First-principles data

At the PBE level, VF3 (R-3c) shows a maximum local spin moment of 1.840 Bohr magnetons. At the r²SCAN level, RuCsAs (P4/nmm, no. 129) shows a mass per unit volume of 6.18 g/cm^3, a signed distance to the hull of all other phases (positive above) of 21 meV/atom, an atomization energy per atom of 3.73 eV atom⁻¹ and a D(E_F) of 0.26 per eV per atom. According to vdW-DF-cx, Tl2PbSb2O5 (Cm) (no spin) has a mass per unit volume of 7.33 g/cm^3. According to r²SCAN, AlGa2Rh (P42/mnm, no. 136) has a current spin polarization P (majority minus minority) of 0.0 %, a minimum plasma frequency over all directions of 1.69 eV, a free-carrier plasma frequency along the direction where it is highest of 2.10 eV, a resistivity–mean free path product of 60.2 10⁻¹⁶ Ω m², a ρλ along the best axis of 46.5 10⁻¹⁶ Ω m² and a ρ × λ (worst-case axis) of 70.7 10⁻¹⁶ Ω m². At the r2SCAN+rVV10 level, Th3P4-type Nd3Se4 shows an E_f of -2.18 eV atom⁻¹. At the r²SCAN level, NiThSi2 (Cmcm, no. 63) shows a total magnetic moment per atom of 0.00 μB/atom. According to r2SCAN+rVV10, AuRb3Ge4 (Pmmn, no. 59) has a mass per unit volume of 4.78 g/cm^3, a signed distance to the hull of all other phases (positive above) of -47 meV/atom and an atomization energy per atom of 3.12 eV atom⁻¹. At the r²SCAN level, a sheet of In5GaSe6 (remark: doubtful) shows an electron affinity χ of 4.30 eV. According to PBE, AuCu4Tb (F-43m, no. 216) has an average volume per atom of 15.2 Å³ per atom. At the r2SCAN+rVV10 level, Ag6Sr5Te2 (P-3m1, no. 164) shows a total magnetic moment per atom of 0.00 μB/atom. According to PBEsol, the (110) zinc blende ZnSe surface (film 15.9 angstroms in thickness) has an average nearest-neighbor distance of 2.414 Å, a vertical distance between the film's topmost and bottommost nuclei of 14.32 Å and a minimum distance between any two atoms of 2.380 Å. When RbI (Fm-3m) is measured, the bulk modulus is 11 GPa (300 K, from single-crystal elastic constants). At the LDA level, rock salt rubidium iodide (Fm-3m, no. 225) shows a bulk modulus K of 15 GPa.